crystal & space group & theory & formation energy [eV per atom] \\
\hline
Hf2As2Se & P-3m1 & PET-MAD-S 1.6 (machine-learned potential) & -0.76 \\
AlSbAs2 & Cm & SG4 & -0.08 \\